DFT results

LaIr2B2 [Fddd] was studied in Meep, on r2SCAN, where its photomask dense-line image contrast equals 97.7 % and its mask-induced best-focus difference between two pitches equals 5.6 nm.